When Ba6AuScHf2Ti2O18 (P3m1, no. 156) is calculated with r²SCAN, the cell volume (Z = 1) is 427.2 Å³.